First-principles data

According to r²SCAN+rVV10, Fm-3m CaTe(100) on C2/c Ta2O5(111) has a work of separation W_sep of 0.67 J/m², a shortest distance across the interface of 2.24 Å and an interface dipole barrier of -0.09 eV. At the r²SCAN+rVV10 level, cubic Fe(111) on top of hexagonal Ru(0001) shows a work of separation W_sep of 4.31 J/m², a shortest distance across the interface of 2.31 Å and a contact potential difference Φ(Fe) − Φ(Ru) of -1.25 eV. According to r²SCAN+rVV10, Ti(0001) on a TiAl-ended Ti3AlN(111) substrate (remark: this method failed its lab check) has a work of separation W_sep of 4.50 J/m² and a work of adhesion (capped at twice the metal surface energy) of 4.50 J/m². At the r²SCAN+rVV10 level, tetragonal AgGaS2(101) on top of cubic InP(100) shows a work of separation W_sep of 0.883 J/m², a shortest distance across the interface of 2.14 Å and an interface dipole barrier of 1.28 eV. At the r²SCAN+rVV10 level, R-3m As(0001) on Fm-3m TaC(100) shows a work of separation W_sep of 1.00 J/m², a shortest distance across the interface of 2.78 Å and a contact potential difference Φ(As) − Φ(TaC) of 0.74 eV. According to r²SCAN+rVV10, I4/mmm Ca4Sb2O(001) on Pnnm CaBr2(010) has a work of separation W_sep of 0.25 J/m², a shortest distance across the interface of 3.12 Å and an interface dipole barrier of -0.47 eV. At the r²SCAN+rVV10 level, δ-Ni2Si(001) on top of fcc Pt(111) shows a work of separation W_sep of 4.51 J/m², a shortest distance across the interface of 2.31 Å and a contact potential difference Φ(Ni2Si) − Φ(Pt) of -0.824 eV. According to r²SCAN+rVV10, Au(001) on a Hf-ended HfB2(0001) substrate has a work of separation W_sep of 4.47 J/m², a work of adhesion (capped at twice the metal surface energy) of 2.79 J/m², a Young–Dupré contact angle of 0 deg and a metal–substrate distance of 2.29 Å. According to r²SCAN+rVV10, cubic Yb(111) on top of hexagonal LaCu2(0001) has a work of separation W_sep of 2.49 J/m², a shortest distance across the interface of 2.70 Å and a contact potential difference Φ(Yb) − Φ(LaCu2) of -1.44 eV. According to r²SCAN+rVV10, Fm-3m Li2Te(111) on F-43m InP(110) has a work of separation W_sep of 0.456 J/m², a shortest distance across the interface of 2.41 Å and an interface dipole barrier of -1.08 eV. According to r²SCAN+rVV10, pyrite-type PdSb2(100) on top of cubic RbH(100), fit 2 (remark: this method failed a lab check: work of separation) has a work of separation W_sep of 0.369 J/m². At the r²SCAN+rVV10 level, tetragonal KN3(112) on top of TiO2(112) (I41/amd) shows a work of separation W_sep of 0.64 J/m², a shortest distance across the interface of 2.17 Å and an interface dipole barrier of -2.38 eV. According to r²SCAN+rVV10, tetragonal Sn(110) on top of hexagonal Ta4AlC3(0001) has a work of separation W_sep of 3.01 J/m², a shortest distance across the interface of 2.87 Å and a contact potential difference Φ(Sn) − Φ(Ta4AlC3) of -0.390 eV. At the r²SCAN+rVV10 level, hexagonal Ta2AlC(0001) on top of rock-salt MgO(100) (remark: this method failed a lab check: work of separation) shows a work of separation W_sep of 0.89 J/m². At the r²SCAN+rVV10 level, TiSi2(010) (Cmcm) on top of cubic Ca3BiN(100) (remark: this method failed a lab check: work of separation) shows a work of separation W_sep of 1.84 J/m². According to r²SCAN+rVV10, rhombohedral Pt2Te3(0001) on top of orthorhombic Ag3Sn(100) has a work of separation W_sep of 0.747 J/m², a shortest distance across the interface of 2.83 Å and a contact potential difference Φ(Pt2Te3) − Φ(Ag3Sn) of 0.102 eV. According to r²SCAN+rVV10, tetragonal NbPd3(001) on top of NaCl-type LuN(100) (remark: this method failed a lab check: work of separation) has a work of separation W_sep of 2.14 J/m². According to r²SCAN+rVV10, rock-salt TbAs(100) on top of MAX-phase Ti2AlN(0001) has a work of separation W_sep of 2.60 J/m², a shortest distance across the interface of 2.56 Å and a contact potential difference Φ(TbAs) − Φ(Ti2AlN) of -0.90 eV. At the r²SCAN+rVV10 level, cubic PbTe(110) on top of tetragonal PbTiO3(100) shows a work of separation W_sep of 0.575 J/m², a shortest distance across the interface of 2.46 Å and an interface dipole barrier of 0.481 eV. At the r²SCAN+rVV10 level, pyrite-type PtAs2(100) on top of rock-salt MgO(100) shows a work of separation W_sep of 0.440 J/m², a shortest distance across the interface of 2.99 Å and an interface dipole barrier of 0.401 eV. According to r²SCAN+rVV10, Pnma SrSnO3(010) on Fm-3m NaBr(100) has a work of separation W_sep of 1.18 J/m², a shortest distance across the interface of 2.39 Å and an interface dipole barrier of -0.565 eV. According to r²SCAN+rVV10, cubic AgBr(100) on top of trigonal La2O2S(0001), fit 3 has a work of separation W_sep of 0.562 J/m², a shortest distance across the interface of 2.41 Å and an interface dipole barrier of 1.16 eV. At the r²SCAN+rVV10 level, cubic TiPtSn(110) on top of cubic TlBr(110) shows a work of separation W_sep of 1.13 J/m², a shortest distance across the interface of 2.44 Å and an interface dipole barrier of 0.252 eV. According to r²SCAN+rVV10, rhombohedral SbI3(0001) on top of trigonal MgBr2(0001) has a work of separation W_sep of 0.164 J/m², a shortest distance across the interface of 3.79 Å and an interface dipole barrier of 0.0855 eV.